Calculations on Ga2AlAsSb2 [I-4m2] with GGA-PBEsol yield a cell volume V (12 atoms) of 255.9 Å³ and a volume per atom of 21.32 Å³. With GGA-PBEsol, we obtain for ZrHf4N5 [Immm, orthorhombic] a cell volume V of 228.3 Å³, a number of formula units Z of 2 and a volume per atom of 11.42 Å³. Calculations on ThFe2B2 [Fddd, orthorhombic] with r²SCAN yield a cell volume V of 507.6 Å³, a number of atoms in the cell of 40 and a volume per atom of 12.69 Å³. Calculations on Ce2FeIr3 [R-3m] with r²SCAN yield a cell volume V (hexagonal axes, Z = 3) of 321.5 Å³. With SCAN+rVV10, we obtain for CsGeAs [P3m1, trigonal] a cell volume V (3 atoms) of 92.35 Å³ and a volume per atom of 30.78 Å³. Calculations on CoRu2S6 [P6_3/mcm, hexagonal] with r²SCAN+rVV10 yield a cell volume V of 297.2 Å³ and a number of formula units Z of 2. Calculations on rock-salt InN [Fm-3m] with GGA-PBE yield a cell volume V (Z = 4) of 104.4 Å³ and a volume per atom of 13.05 Å³. Calculations on Co3Ni4 [I4/mmm] with MEAM (force field) yield a cell volume V of 153.8 Å³ and a number of atoms in the cell of 14. Calculations on InGa5AlSb7 [R3m] with GAM yield a cell volume V (hexagonal axes) of 1362 Å³ and a number of formula units Z of 3. Calculations on Mg3HgFe4P16O48 [P2, monoclinic] with r²SCAN+U yield a cell volume V of 880.6 Å³, a number of formula units Z of 1 and a volume per atom of 12.23 Å³. With PW91, we obtain for AuCrS2 [R3m] a cell volume V (hexagonal axes, Z = 3) of 220.4 Å³. Calculations on L12 Pt3Sn [Pm-3m, cubic] with PET-OMat-S (machine-learned potential) yield a cell volume V of 66.89 Å³ and a number of atoms in the cell of 4. With r²SCAN, we obtain for Ca3YHf2As6 [C2/m, monoclinic] a cell volume V of 568.8 Å³ and a number of atoms in the cell of 24. With rev-vdW-DF2, we obtain for alpha-GeS a cell volume V of 166.6 Å³ and a number of atoms in the cell of 8. With HSE06+D3, we obtain for InSbS3 [Pnma] a cell volume V (Z = 4) of 449.6 Å³. Calculations on Ga5N4As [R3m] with PET-OMat-S (machine-learned potential) yield a cell volume V (hexagonal axes) of 409.4 Å³, a number of atoms in the cell of 30 and a volume per atom of 13.65 Å³. With r²SCAN+rVV10, we obtain for Sn4SiS6 [Cc, monoclinic] a cell volume V (44 atoms) of 1206 Å³ and a volume per atom of 27.42 Å³. With r²SCAN, we obtain for BaMg3Ge2 [C2/m, monoclinic] a cell volume V of 884.2 Å³ and a number of atoms in the cell of 36. Calculations on VBe16Sn7Ge8As32 [P-4, tetragonal] with r²SCANh yield a cell volume V of 1335 Å³ and a number of atoms in the cell of 64. With r²SCAN, we obtain for Ba3Pd7Ag2 [R-3m] a cell volume V (hexagonal axes, 36 atoms) of 753.8 Å³. Calculations on Sc2C [Fd-3m, cubic] with GGA-PBEsol yield a cell volume V (Z = 16) of 827.2 Å³ and a volume per atom of 17.23 Å³. With PET-MAD-S 1.6+D3(BJ) (machine-learned potential), we obtain for Mg3Cd5Te8 [Pm] a cell volume V (16 atoms) of 543.0 Å³ and a volume per atom of 33.94 Å³. With GGA-PBE, we obtain for Sn2Si2GeC3 [Cm] a cell volume V of 259.1 Å³ and a number of formula units Z of 2. With r²SCAN, we obtain for Hf2Ag3B3 [P-3m1] a cell volume V (Z = 10) of 1101 Å³ and a volume per atom of 13.76 Å³. With HSE12, we obtain for Tl2WO4 [I-42m, tetragonal] a cell volume V (14 atoms) of 389.1 Å³ and a volume per atom of 27.80 Å³. Calculations on WVSe2Te2 [P-6m2] with vdW-DF-C09 yield a cell volume V (6 atoms) of 133.4 Å³ and a volume per atom of 22.24 Å³. With r²SCAN+SOC, we obtain for CsCu2Cl2I [P21/m] a cell volume V (12 atoms) of 348.3 Å³. With LDA, we obtain for bcc Ta a cell volume V of 34.37 Å³, a number of atoms in the cell of 2 and a volume per atom of 17.18 Å³. With SCAN+rVV10, we obtain for TiRuAl2 [F-43m, cubic] a cell volume V of 226.9 Å³, a number of formula units Z of 4 and a volume per atom of 14.18 Å³. Calculations on InPb [P4/mmm, tetragonal] with TPSS yield a cell volume V (Z = 1) of 57.17 Å³. With MACE-MPA-0 (machine-learned potential), we obtain for cubic KBH4 [F-43m] a cell volume V (24 atoms) of 304.3 Å³. Calculations on Pd5Ge [C2/m, monoclinic] with r²SCAN yield a cell volume V (12 atoms) of 179.1 Å³ and a volume per atom of 14.93 Å³.